With DFT (PBEsol), we obtain for antifluorite Li2Te in No. 225 a unit-cell volume of 267.9 Å³ and a number of formula units Z of 4.
Calculations on Ti2WRu4Co in No. 12 with DFT (PBEsol) yield a unit-cell volume (Z = 2) of 219.9 Å³.